Simulation summary

formula & space group & case & measured & functional & remark & result \\
\hline
glassy Ge$_{33.33}$O$_{66.67}$ & - & antimony substituting for germanium & - & DFT-HSE06 & this method failed its lab check; a learned potential made the glass & standard deviation over sites of the transition level above valence band (+1/0) 0.28 eV; standard deviation over sites of the transition level above valence band (0/-1) 0.35 eV; standard deviation over sites of the transition level above valence band (+1/-1) 0.24 eV \\
BaO(100)/cubic ZnS(100) junction & - & - & - & r²SCAN+rVV10 & - & work of separation 1.17 J/m²; shortest distance across 1.94 Å; interface dipole -2.76 eV \\
Y$_{3}$VO$_{5}$(OH)$_{3}$ & P2$_{1}$/m & - & - & r²SCAN+U & - & mean phonon frequency (Y) 190 cm-1; mean phonon frequency (V) 382 cm-1; mean phonon frequency (O) 418 cm-1; mean phonon frequency (H) 1634 cm-1 \\
CsRbSn2O3 & R-3m & (0001) surface & - & r²SCAN+rVV10 & - & surface semilocal electron affinity 1.28 eV; surface semilocal ionisation energy 2.45 eV \\
szmikite (MnSO$_{4}$·H$_{2}$O) & - & - & Néel temperature 16 K (magnetic susceptibility), Curie-Weiss temperature -26 K (powder, magnetic susceptibility) & r²SCAN+U & - & Neel temperature 15 K; mean field temperature 23 K; Curie Weiss temperature -25 K; magnon bandwidth 2.5 meV; fastest magnon speed 1.2 km/s; slowest magnon speed 0.77 km/s \\
Ti$_{2}$RhPdCu$_{2}$Al$_{2}$ & P$\bar{4}$m2 & - & - & DFT-r2SCAN & - & colour CIELAB (L*) 74; colour CIELAB (a*) 3; colour CIELAB (b*) 7; colour CIELAB (C*) 8 \\
Sr$_{8}$Cr$_{3}$N$_{8}$ & C2/m & - & - & DFT-r2SCAN & - & mean Bader charge (Sr) 1.41 e; mean Bader charge (Cr) 0.67 e; mean Bader charge (N) -1.66 e \\
SrSnVF6 & P-31c & - & - & r²SCAN+U & - & field gradient Vzz (Sr) 7.71 ×10²¹ V/m²; field gradient's asymmetry (Sr) 0.00; quadrupole coupling size (Sr) 56.8 MHz; highest NQR line (Sr) 9.47 MHz; field gradient Vzz (Sn) 3.00 ×10²¹ V/m²; field gradient's asymmetry (Sn) 0.00 \\